First-principles data

When ZnAl2Se4 (Amm2) (compare: structure) is calculated with RPBE against the same structure, the E − E_ref (RPBE, ref: lower-energy structure in the trial report) is 43 meV per atom.
We ran RPBE against the same structure on GdPd2Sn (Fm-3m) (compare: structure) and found that its E − E_ref (RPBE, ref: lower-energy structure in the trial report) is 27 meV per atom.